First-principles data

Calculations on VSn [P6/mmm, hexagonal] with PBEsol yield an atomic volume of 19.3 A^3/atom.

Calculations on Ni2AlP [P21/c, monoclinic] with PBEsol yield an atomic volume of 12.1 A^3/atom.

Calculations on Sc2ZnIn5 [Amm2, orthorhombic] with r2SCAN yield a principal EFG component V_zz at the Zn site of -1.68 ×10²¹ V/m², a η_Q(Zn) of 0.78, a size of the Zn NMR quadrupolar coupling C_Q of 4.96 MHz and a highest nuclear quadrupole resonance frequency of zinc of 1.36 MHz.

With r2SCAN, we obtain for HfPt5Si [P4/mmm] a ⟨V_Bader⟩(Hf) of 11.3 Å^3, a ⟨V_Bader⟩(Pt) of 18.3 Å^3 and a ⟨V_Bader⟩(Si) of 8.0 Å^3.

Calculations on the (001) surface plane of Cu(O2)F3 [P2/m, monoclinic] (terminated by F over CuF, from the bulk band edges) with HSE06 yield a conduction band minimum below the vacuum level of 7.87 eV.

Calculations on Mg3RhCu2 [P4/mmm, tetragonal] with PET-OMAD-S (machine-learned potential) yield a G_H of 40.87 GPa, a VRH-averaged elastic modulus E of 105.3 GPa, an elastic modulus C11 of 116.6 GPa, an elastic modulus C12 of 70.58 GPa, an elastic modulus C13 of 69.51 GPa and an elastic modulus C33 of 98.60 GPa.

With r²SCAN+rVV10, we obtain for NbS2 [P63/mmc] a NN Nb–S separation of 2.47 Å.

Calculations on Ta2Nb5W [I4/mmm, tetragonal] with r2SCAN yield a C11 of 251 GPa, a C12 of 187 GPa, a C13 of 154 GPa, a C33 of 282 GPa, a C44 of 29.1 GPa and a C66 of 64.5 GPa.

With r2SCAN, we obtain for Sr3CaO4 [Cmmm, orthorhombic] a NN Ca–O separation of 2.48 Å and a NN Sr–O separation of 2.54 Å.

With HSE06, we obtain for a nitrogen dopant on an oxygen site (N_O) in BiSb3O9 [P21/m, monoclinic] (crystallographic site 4f, (x, y, z) = (0.27, 0.54, 0.47)) a charge-state transition level (0/-1) referenced to the VBM of 0.95 eV and a charge-state transition level (0/-1) under the CBM of 2.73 eV.

With r²SCAN+rVV10, we obtain for KTlHfCl6 [P-31c] an atomic volume of 31.4 A^3/atom.

Calculations on La2MgGaN [P4/mmm, tetragonal] with r2SCAN yield a La 5d partial density of states at the Fermi level per eV per La atom of 0.38, a La 4f partial density of states at the Fermi level per eV per La atom of 0.044, a Ga 4s partial density of states at the Fermi level per eV per Ga atom of 0.004, a Ga 4p partial density of states at the Fermi level per eV per Ga atom of 0.33 and a N 2p partial density of states at the Fermi level per eV per N atom of 0.028.

With r²SCAN with HSE06 band edges, we obtain for Mg on Ga's site in defect chalcopyrite ZnGa2Se4 [I-4] (site 2c at 0 0.5 0.25) (remark: further charges may be stable) a FWHM at 300 K of the luminescence from electron capture by a centre of charge 0 of 0.40 eV.

Calculations on KAgC2 [P4/mmm] (-1.5% biaxial strain in the (110) plane) with r2SCAN yield a lowest zone-center optical phonon frequency (negative if imaginary) of 64.42 cm⁻¹.

With r2SCAN, we obtain for CaLaZn4 [Imm2, orthorhombic] a Ca 3d partial density of states at the Fermi level per eV per Ca atom of 0.69, a La 5d partial density of states at the Fermi level per eV per La atom of 1.43, a La 4f partial density of states at the Fermi level per eV per La atom of 0.17 and a Zn 3d partial density of states at the Fermi level per eV per Zn atom of 0.009.

With PBEsol, we obtain for Ti2Mn2Ru [R-3m, rhombohedral] a net magnetization of 0.16 μB/atom.

Calculations on WOCl4 [I4, tetragonal] with r²SCAN+rVV10 yield a 5d-projected electron count per W site in the occupied bands of 3.5, a normalized first moment of the occupied W 5d projected density of states about the VBM of -3.84 eV, a 2p-projected electron count per O site in the occupied bands of 4.6, a normalized first moment of the occupied O 2p projected density of states about the VBM of -3.82 eV, a 3p-projected electron count per Cl site in the occupied bands of 5.2 and a normalized first moment of the occupied Cl 3p projected density of states about the VBM of -1.56 eV.

Calculations on Ge (111) with an Y overlayer with r2SCAN yield an interface energy of -3.67 J m⁻².

Calculations on Zr5Ge3N [P63/mcm, hexagonal] with r2SCAN yield a spectral reflectance R(λ) at 450 nm of 46 %, a spectral reflectance R(λ) at 550 nm of 45 %, a spectral reflectance R(λ) at 633 nm of 48 % and a spectral reflectance R(λ) at 650 nm of 47 %.

With r2SCAN, we obtain for YAu4Zn6 [P-6m2, hexagonal] (remark: metallic, and in good metals electrons carry most of the heat) a bulk/shear modulus ratio of 7.39, a speed of longitudinal sound waves of 3.41 km/s, a transverse sound velocity of 1.16 km/s, a mean sound speed of 1.31 km/s, a Debye temperature (Θ_D) of 151 K and a minimum phonon thermal conductivity of 0.47 W/(m K).

Calculations on NbCoCuIn [F-43m, cubic] with r2SCAN yield a unit cell dimension a of 6.165 Å, a density ρ of 9.360 g/cm³, a mean nearest-neighbour distance of 2.670 Å and a minimum atomic pair distance r_min of 2.670 Å.

Calculations on Cs2YAgBr6 [Fm-3m, cubic] with revPBE0 yield a theoretical min. direct gap of 5.763 eV.

With DD-RSH-CAM, we obtain for a hydrogen-site vacancy (V_H) in C2H3ClCuN [Pnma, orthorhombic] (Wyck. 4c, x/a = 0.2, y/b = 0.25, z/c = 0.43) (remark: The perfect crystal gains by a distortion that a defect or a carrier set off in another calculation, so it is probably unstable at 0 K, and these numbers are for the undistorted form) a charge-state transition level (0/-1) referenced to the VBM of 3.90 eV and a charge-state transition level (0/-1) under the CBM of 2.70 eV.

With r²SCAN+rVV10, we obtain for BaSrZn2Bi4 [I4mm, tetragonal] a principal EFG component V_zz at the Ba site of 0.57 ×10²¹ V/m², a η_Q(Ba) of 0.00, a size of the Ba NMR quadrupolar coupling C_Q of 3.23 MHz, a highest nuclear quadrupole resonance frequency of barium of 1.61 MHz, a principal EFG component V_zz at the Sr site of 0.87 ×10²¹ V/m² and a η_Q(Sr) of 0.00.